We ran DFT (PBEsol) on Sc2OsAg2 [I4/mmm] and found that its magnetic moment is 0.0 μ_B/atom.

When FeRh2 [I4/mmm, tetragonal] is calculated with r2SCAN meta-GGA, the magnetic moment is 1.8 μ_B/atom.